DFT results

According to PBE, ZnTe (zinc telluride) in No. 216 has a volume of the conventional unit cell (8 atoms) of 234.7 Å³.
At the PBEsol level, MgCd2Zn5O8 in No. 156 shows a volume of the conventional unit cell of 204.3 Å³ and a number of formula units Z of 1.
According to HSE06, In6SbPTe4 in C2/m has a volume of the conventional unit cell (Z = 2) of 666.9 Å³.
At the HSE12s level, Ti3NbMoGe3 in No. 99 shows a volume of the conventional unit cell of 129.0 Å³ and a number of formula units Z of 1.
According to r²SCAN, Ca2MnBiO6 in C2/m (remark: not the ground state) has a volume of the conventional unit cell (20 atoms) of 247.6 Å³.
At the PBEsol level, W2AgRh in Pmm2 shows a volume of the conventional unit cell of 60.24 Å³, a number of atoms in the cell of 4 and a volume per atom of 15.06 Å³.
At the r2SCAN+rVV10 level, LaGeBi2 in P4/mmm shows a volume of the conventional unit cell (Z = 1) of 112.0 Å³.
According to r2SCAN+rVV10, ScSeAt in No. 59 has a volume of the conventional unit cell (6 atoms) of 193.4 Å³.
At the PET-OMat-S (machine-learned potential) level, NbAs2 (niobium diarsenide) in No. 205 shows a volume of the conventional unit cell of 266.2 Å³ and a number of atoms in the cell of 12.
According to r²SCAN, Zr7N8 in P-1 has a volume of the conventional unit cell (Z = 1) of 189.8 Å³.
According to PBEsol, Sn2GeSi5 in Cm has a volume of the conventional unit cell of 376.2 Å³ and a number of atoms in the cell of 16.
According to PBEsol, PtCuAl3 in No. 156 has a volume of the conventional unit cell of 76.74 Å³, a number of atoms in the cell of 5 and a volume per atom of 15.35 Å³.
At the SevenNet-l3i5 (machine-learned potential) level, YIrInGa4 in P4/mmm shows a volume of the conventional unit cell (Z = 1) of 135.6 Å³.
According to r2SCAN+U, LiMg24Ni7O32 in No. 123 has a volume of the conventional unit cell (Z = 1) of 588.2 Å³.
According to r²SCAN, Pt3Au2Ga6Al4 in No. 166 has a volume of the conventional unit cell (hexagonal axes) of 800.5 Å³ and a number of formula units Z of 3.
At the LDA level, CdMg7 in P-6m2 shows a volume of the conventional unit cell of 168.2 Å³, a number of formula units Z of 1 and a volume per atom of 21.03 Å³.
According to PET-OMAD-S (machine-learned potential), GaAl2As2Sb in No. 8 has a volume of the conventional unit cell (12 atoms) of 297.0 Å³.
According to r²SCAN, Si17N21 in No. 12 has a volume of the conventional unit cell of 1666 Å³, a number of atoms in the cell of 152 and a volume per atom of 10.96 Å³.
At the r²SCAN level, Fe5CoGa2 in No. 55 shows a volume of the conventional unit cell of 193.1 Å³ and a number of atoms in the cell of 16.
At the r²SCAN level, WB (tungsten monoboride) in No. 63 shows a volume of the conventional unit cell (16 atoms) of 167.2 Å³.
At the PBEsol level, BaCu2InS4 in No. 121 shows a volume of the conventional unit cell of 345.6 Å³ and a number of formula units Z of 2.
At the PBEsol level, LaY3N4 in No. 221 shows a volume of the conventional unit cell of 122.5 Å³ and a number of atoms in the cell of 8.
According to r²SCAN, Mg2GaPN4 in Pmn21 has a volume of the conventional unit cell of 175.6 Å³, a number of formula units Z of 2 and a volume per atom of 10.98 Å³.
At the HSE06 level, TiGe3O8 in No. 65 shows a volume of the conventional unit cell (Z = 2) of 229.2 Å³.
At the r²SCAN level, W4FeB4 in No. 12 shows a volume of the conventional unit cell of 185.9 Å³ and a number of formula units Z of 2.
According to LDA, Tl3Ga3S3Te2Se in No. 157 has a volume of the conventional unit cell (12 atoms) of 318.0 Å³.
At the MACE-MPA-0 (machine-learned potential) level, Cu2Co2TeO6 in No. 12 shows a volume of the conventional unit cell of 304.9 Å³ and a number of atoms in the cell of 22.
According to PBEsol, ordered LaSc1.5Ga0.5N3 in No. 6 has a volume of the conventional unit cell (12 atoms) of 156.6 Å³ and a volume per atom of 13.05 Å³.
At the r²SCAN level, HfAsN3 in No. 31 shows a volume of the conventional unit cell of 134.6 Å³, a number of atoms in the cell of 10 and a volume per atom of 13.46 Å³.
According to PBEsol, Co4RhAl5 in No. 123 has a volume of the conventional unit cell (Z = 1) of 116.5 Å³.
At the r²SCAN level, V2W6Mo in No. 164 shows a volume of the conventional unit cell (9 atoms) of 137.8 Å³.
According to r²SCAN, PdP2O6 in No. 53 has a volume of the conventional unit cell of 244.6 Å³, a number of formula units Z of 2 and a volume per atom of 13.59 Å³.